Calculated properties

When aluminum arsenite (AlAsO₃) (space group Pnma, no. 62) is calculated with G0W0 from r2SCAN (with r2SCAN's spin-orbit coupling added), the theoretical direct QP gap (G₀W₀+SOC) is 5.74 eV and the theoretical energy of the minimum direct gap above E_g in G₀W₀ with SO coupling is 0.09 eV.

When LiCaP (space group Pnma, no. 62) is calculated with G0W0 from r2SCAN, the theoretical direct QP gap (G₀W₀+SOC) is 2.58 eV and the theoretical energy of the minimum direct gap above E_g in G₀W₀ with SO coupling is 0.00 eV.

We ran G0W0 from r2SCAN (with r2SCAN's spin-orbit coupling added) on NaTlS (space group Pnma) and found that its theoretical direct QP gap (G₀W₀+SOC) is 1.50 eV and its theoretical energy of the minimum direct gap above E_g in G₀W₀ with SO coupling is 0.00 eV.

We ran G0W0 from r2SCAN (with r2SCAN's spin-orbit coupling added) on Be₂(NH₃)Te₂ (space group Cmc2₁, no. 36) and found that its theoretical direct QP gap (G₀W₀+SOC) is 3.57 eV and its theoretical energy of the minimum direct gap above E_g in G₀W₀ with SO coupling is 0.00 eV.

When Pb₂CdGeTe₄ (space group R3̄m, no. 166) is calculated with G0W0 from r2SCAN (with r2SCAN's spin-orbit coupling added), the theoretical direct QP gap (G₀W₀+SOC) is 0.75 eV and the theoretical energy of the minimum direct gap above E_g in G₀W₀ with SO coupling is 0.26 eV.

When gallium telluride (GaTe) (space group R3̄m, no. 166) is calculated with G0W0 from r2SCAN (with r2SCAN's spin-orbit coupling added), the theoretical direct QP gap (G₀W₀+SOC) is 1.47 eV and the theoretical energy of the minimum direct gap above E_g in G₀W₀ with SO coupling is 0.46 eV.

We ran G0W0 from r2SCAN (with r2SCAN's spin-orbit coupling added) on antimony oxysulfide (Sb₂OS₂) (space group P4/nmm, no. 129) and found that its theoretical direct QP gap (G₀W₀+SOC) is 0.23 eV and its theoretical energy of the minimum direct gap above E_g in G₀W₀ with SO coupling is 0.00 eV.

We ran G0W0 from r2SCAN (with r2SCAN's spin-orbit coupling added) on Na2Li2SrBi2 (space group R-3m) and found that its theoretical direct QP gap (G₀W₀+SOC) is 0.77 eV and its theoretical energy of the minimum direct gap above E_g in G₀W₀ with SO coupling is 0.00 eV.

When Ga4SnSb2Te (space group I-42m) is calculated with G0W0 from r2SCAN (with r2SCAN's spin-orbit coupling added), the theoretical direct QP gap (G₀W₀+SOC) is 0.42 eV and the theoretical energy of the minimum direct gap above E_g in G₀W₀ with SO coupling is 0.00 eV.